| Compound | Symmetry | Theory | net spin moment [μB per atom] |
|---|---|---|---|
| magnesium manganese sulfide (MgMn4S5) | I4/mmm, No. 139 | r2SCAN meta-GGA | 0.00 |